Simulation summary

formula; symmetry; system; theory; remark; result; experiment
CrNiC; Pmm2; -; r²SCAN; -; "maximum local magnetic moment 0.97 μB; saturation magnetisation μ_0M_s 0.21 T; unsigned degree of spin polarisation at EF 39 %; energy of the lowest non-ferromagnetic order relative to the ferromagnetic state -7 meV per magnetic atom"; -
tetragonal Ti₂ZnIn; No. 123; -; HSE; -; V/N 17.2 Å^3/atom; -
triclinic Cu₂InGaSe₃S; No. 1; -; r²SCAN; without LO-TO splitting; ω_max(Γ) 315 cm⁻¹; -
Rb5LiO2Te; P4/mmm; O vacancy; DD-RSH-CAM; further charges may be stable; "(2+/1+) defect level above the top of the valence band 1.10 eV; (2+/1+) defect level below the bottom of the conduction band 2.50 eV; (1+/0) defect level above the top of the valence band 2.54 eV; (1+/0) defect level below the bottom of the conduction band 1.07 eV"; -
Ag2FeSnS4; Fmm2; -1% biaxial strain in the (001) plane; GGA-PBEsol; -; "lattice constant a 7.681 angstrom; cell parameter along the b axis 7.682 angstrom; cell length c 11.75 angstrom; mass density 4.968 g/cm3; average nearest-neighbor distance 2.332 angstrom; shortest Fe–X distance (X in the first shell) 2.242 angstrom"; unstrained Ag2FeSnS4 (hocartite, tetragonal, I-42m): density = 4.77 g/cm³
hexagonal W₄Ni₃; No. 191; lattice parameters set to Ta₄Ni₃ values; SCAN; -; calculated band-gap energy 0.00 eV; -
Im-3m Na(100) on P4/mmm MnGa(001); -; -; r2SCAN+rVV10; -; "work of separation per unit area 1.21 J/m2; shortest interatomic distance across the interface 2.88 angstrom; Φ(film) − Φ(substrate) -2.12 eV"; -
Ca2AgSb; Fm-3m; -; DFT-LDA; -; lowest zone-center optical phonon frequency (negative if imaginary) 69.54 cm⁻¹; -
hexagonal ZrRuAs; -; (0001)-oriented surface, Zr₃As termination above Ru₃As₂; r²SCAN; -; electron work function 4.03 eV; -
Ca2MgGeN; P4/mmm; -; r²SCAN; -; "C_abs/V of a small sphere in water (400–700 nm) 13 μm²/μm³; C_abs/V of a small sphere in water (700–1350 nm) 12 μm²/μm³"; -
monoclinic Sc₂Zr₄Ge₃C₃; No. 15; -; r²SCAN; -; formation energy per atom -0.87 eV/atom; -
cubic Sr₆ZrO₈; No. 225; -; rigid-ion Morse (force field); -; "isotropic shear modulus μ (Hill approximation) 40.35 GPa; Hill-averaged Young's modulus 101.7 GPa; elastic stiffness constant C11 139.9 GPa; elastic stiffness constant C12 36.23 GPa; elastic stiffness constant C44 34.10 GPa; VRH Poisson's ratio 0.261"; -
tetragonal HfTi₂Pt₄Sb₄; No. 121; (101)-oriented surface, half a plane of Sb termination above Pt, from the bulk band edges; r²SCAN; -; surface electron affinity (EA) 3.83 eV; -
monoclinic YIrO₄; No. 14; (101̄)-oriented surface, half a plane of O termination above half a plane of O and O; r²SCAN; -; surface relaxation Δz of the outer O atoms (relative to the slab center, outward positive) -0.32 angstrom; -
tetragonal TaI₂Br₅; No. 107; -; r2SCAN+rVV10; -; formation energy per atom -0.67 eV/atom; -
trigonal FrKAg₂Te₂; No. 164; -; MVS; -; hole conductivity effective mass (directional harmonic mean) 0.286 m0; -
HfZr2Au4Sn4; I-42m; -; r²SCAN; -; "Hf quadrupolar asymmetry parameter ηQ 0.00; principal component of the electric field gradient at the zirconium site -0.39 ×10²¹ V/m²; Zr quadrupolar asymmetry parameter ηQ 0.00"; -
orthorhombic Nb₁₂Rh₃Ir; No. 47; -; r²SCAN; -; bulk modulus B0 218 GPa; -
CuMo on amorphous Al2O3; -; -; r2SCAN with HSE06 band edges; "a learned potential made the glass; doubtful"; EF − Ev at the interface 4.42 eV; -
trigonal K₃SrCd₂Cl₉; No. 164; -; r2SCAN+rVV10 shifted to the HSE06 gap; -; "refractive index perpendicular to the c axis at 589 nm 1.68; RI at 589 nm (along c) 1.69"; -
trigonal Y₉Al₃O₂; No. 164; (101̄1)-oriented surface, Y₃Al₃ termination above Y₆O₂ and, on the other side, Y₆O₂ termination above Y₃Al₃; r²SCAN; -; "averaged surface energy E_surf 1.05 J/m2; average isotropic surface stress (positive = tensile) 1.7 N/m"; -
V12PtSn3; Pmmm; -; r²SCAN; -; calculated band-gap energy 0.00 eV; -
Cs2PO3F; Pnma; -; r²SCAN; -; bulk modulus B0 26 GPa; -
tetragonal Sr₂UO₂N₂; No. 139; -; r²SCAN; -; "mean Bader charge on strontium atoms 1.58 e; mean Bader charge on uranium atoms 2.62 e; mean Bader charge on oxygen atoms -1.37 e; mean Bader charge on nitrogen atoms -1.52 e"; -
delafossite CuAlO₂; No. 166; -; revPBE; -; formation energy per atom -1.91 eV/atom; -
monoclinic C₅H₅AgN₂O₂; No. 14; -; r2SCAN+rVV10; -; "principal component of the electric field gradient at the silver site -17.4 ×10²¹ V/m²; Ag quadrupolar asymmetry parameter ηQ 0.20"; -
AgMg (110) in contact with Mo₂C (110) (ζ-Fe2N type); -; -; r2SCAN+rVV10; -; "interface separation energy 2.54 J/m2; work of adhesion Wad (at most 2γ_metal) 2.18 J/m2; wetting angle θ 0 °; interfacial separation 1.99 angstrom"; -
orthorhombic Sr₂MgAsP; No. 36; electrons as charge carriers; r2SCAN + spin-orbit coupling; -; "Seebeck coefficient (1e+18 cm⁻³ doping, 600 K) -508 μV K⁻¹; Seebeck coefficient (1e+19 cm⁻³ doping, 600 K) -313 μV K⁻¹; Seebeck coefficient (1e+20 cm⁻³ doping, 600 K) -147 μV K⁻¹; Seebeck coefficient (1e+21 cm⁻³ doping, 600 K) -69 μV K⁻¹"; -
rhombohedral KNaSn₂Cl₆; No. 146; neutral Sn vacancy defect (6-fold site), 40-atom supercell, elemental reference states; PBEsol+D3(BJ); doubtful: it includes the strain energy of another functional's geometry; formation energy E_f 2.37 eV; -
monoclinic Fr₂AmCl₈; No. 12; -; r2SCAN+rVV10 shifted to the HSE06 gap; -; "calculated optical absorption onset relative to Eg 0.04 eV; direct optical absorption onset E_onset at 10 μm⁻¹ 3.32 eV; linear absorption coefficient (direct transitions, 589 nm) 0.00 per μm; ideal PCE at 0.5 μm absorber thickness (direct transitions only) 16.1 %"; -
monoclinic Cs₃Nb₂AsSe₁₁; No. 9; -; HSE; -; calculated band-gap energy 1.94 eV; -
Cu3S2; P-421m; -; r2SCAN + spin-orbit coupling; -; spin-only magnetisation 0.09 T; -